## SrPtIn(1 0 1) surface in No. 62
r²SCAN+rVV10 results
work function φ: 2.7 eV

## Ni6Si2B(11-21) surface in No. 189, terminated by NiB over 3 Ni
r2SCAN meta-GGA results
work function φ: 5.1 eV

## ScRuPtSn(1 0 0) surface in No. 119, 4.3 Å thick film
optB88-vdW results
work function φ: 3.9 eV

## Mn3Co4Si in R-3m, (01-15) surface
r2SCAN meta-GGA results
work function φ: 4.2 eV

## MgGa2(0001) surface in No. 194, 13.6 Å thick film
DFT (PBEsol) results
work function φ: 4.5 eV

## Ti2PdZn(1 0 0) surface in No. 139, 5.8 Å thick film
r2SCAN meta-GGA results
work function φ: 4.0 eV

## Hf5AlSn2(1 1 0) surface in No. 140, terminated by 2 Hf over Sn
r2SCAN meta-GGA results
work function φ: 3.9 eV

## Pd3AuO4(2 0 1) surface in No. 65
r2SCAN meta-GGA results
work function φ: 5.9 eV

## CaIr3Si7 in R-3c, (11-23) surface, ending in Si over Si and 2 Si
r2SCAN meta-GGA results
work function φ: 4.7 eV

## Sc6MnSb2(0001) surface in No. 189, terminated by Sc3Mn over Sc3Sb2
r2SCAN meta-GGA results
work function φ: 3.4 eV

## BaAg2Ge2(0 0 1) surface in No. 139, terminated by a half layer of Ba over Ge
r2SCAN meta-GGA results
work function φ: 2.3 eV

## W(1 1 1) surface in No. 223, terminated by 3 W over W
r2SCAN meta-GGA results
work function φ: 4.4 eV
experiment: W (bcc, Im-3m): work function 4.37 eV (single crystal, (111) face)

## Mn3Al10(10-12) surface in No. 194
r2SCAN meta-GGA results
work function φ: 4.2 eV

## CaScSe2(11-20) surface in No. 166, 3.9 Å thick film
DFT (PBEsol) results
work function φ: 2.8 eV

## ScW2Re2C4(01-13) surface in No. 164
r2SCAN meta-GGA results
work function φ: 4.0 eV

## IrRhIn2 in Fm-3m, (110) surface, 4.5 Å film
DFT (PBEsol) results
work function φ: 4.7 eV